First-principles data

compound & space group & theory & remark & B/G ratio & vl [km/s] & shear wave velocity [km/s] & Debye velocity [km/s] & Debye temp. [K] & κ_min [W m-1 K-1] \\
\hline
Al₆Ga₂Ni & P-62m, no. 189 & r²SCAN & metallic, and in good metals electrons carry most of the heat & 1.49 & 6.30 & 3.75 & 4.15 & 492 & 1.2 \\
SnCa₄Te₅ & I4/mmm, no. 139 & r²SCAN+rVV10 & - & 1.58 & 4.06 & 2.38 & 2.64 & 247 & 0.49 \\
PtRhGe₂ & P2₁/m, no. 11 & r²SCAN & metallic, and in good metals electrons carry most of the heat & 2.09 & 4.90 & 2.65 & 2.95 & 351 & 0.90 \\
LiSr3IrO6 & C2/c & r²SCAN & - & 1.97 & 5.34 & 2.94 & 3.28 & 409 & 1.1 \\
Rh₄Mn₃Ta & P4/mmm, no. 123 & r²SCAN & metallic, and in good metals electrons carry most of the heat & 2.09 & 5.47 & 2.96 & 3.30 & 402 & 1.1 \\
La₆Ge₃N₂ & I4/mmm, no. 139 & r²SCAN & metallic, and in good metals electrons carry most of the heat & 2.18 & 4.13 & 2.21 & 2.47 & 244 & 0.52 \\
Zn₅Mo & Cmmm, no. 65 & r²SCAN & metallic, and in good metals electrons carry most of the heat & 1.93 & 5.13 & 2.84 & 3.17 & 391 & 1.0 \\
Zn₂Cu₅Sc & P4/mmm, no. 123 & r²SCAN & metallic, and in good metals electrons carry most of the heat & 2.86 & 4.82 & 2.36 & 2.65 & 333 & 0.95 \\
C₁₀H₂₂MgO₂ & C2/c, no. 15 & r²SCAN+rVV10 & - & 2.14 & 4.25 & 2.28 & 2.55 & 377 & 1.2 \\
Al₂SrO₄ & P6₁22, no. 178 & r²SCAN & - & 2.09 & 6.65 & 3.59 & 4.01 & 499 & 1.3 \\
Pd6CuZn & P4/mmm & r²SCAN & metallic, and in good metals electrons carry most of the heat & 4.05 & 4.57 & 1.97 & 2.22 & 273 & 0.80 \\
SnPtO₄ & Cmmm, no. 65 & r²SCAN & - & 3.04 & 5.99 & 2.87 & 3.22 & 425 & 1.3 \\
Rb₃BAs₂ & C2/c, no. 15 & r²SCAN+rVV10 & - & 2.20 & 2.94 & 1.57 & 1.75 & 161 & 0.32 \\
AmIF & P4/nmm, no. 129 & r²SCAN+rVV10 & - & 1.60 & 2.36 & 1.38 & 1.53 & 155 & 0.33 \\
Sc2RuAu & P4/mmm & r²SCAN & metallic, and in good metals electrons carry most of the heat & 2.67 & 4.67 & 2.33 & 2.62 & 299 & 0.76 \\
Ir₃FeZr₂ & R-3m, no. 166 & r²SCAN & metallic, and in good metals electrons carry most of the heat & 2.12 & 5.18 & 2.79 & 3.11 & 365 & 0.93 \\
InBiCa₂O₆ & P2₁/c, no. 14 & r²SCAN & - & 2.08 & 6.03 & 3.27 & 3.65 & 459 & 1.3 \\
LiPt & P-6m2 & r²SCAN & metallic, and in good metals electrons carry most of the heat & 2.27 & 4.03 & 2.12 & 2.37 & 296 & 0.81 \\
La3In2Sn & P-3m1 & r²SCAN & metallic, and in good metals electrons carry most of the heat & 4.61 & 3.13 & 1.28 & 1.45 & 137 & 0.32 \\
La5AgZn4 & P4/mmm & r²SCAN & metallic, and in good metals electrons carry most of the heat & 2.04 & 3.55 & 1.93 & 2.15 & 215 & 0.46 \\
Y3Mg3CuZnGa & P-6 & r²SCAN & metallic, and in good metals electrons carry most of the heat & 1.77 & 4.95 & 2.81 & 3.12 & 331 & 0.74 \\
Sn₂MnTa₆ & P-62m, no. 189 & r²SCAN & metallic, and in good metals electrons carry most of the heat & 2.58 & 4.43 & 2.24 & 2.51 & 285 & 0.72 \\
KLaFeC₆N₆ & P-31c, no. 163 & r²SCAN & - & 2.60 & 4.43 & 2.23 & 2.50 & 283 & 0.71 \\
BiSe2 & C2/m & r²SCAN+rVV10 & - & 1.93 & 2.31 & 1.28 & 1.42 & 136 & 0.28 \\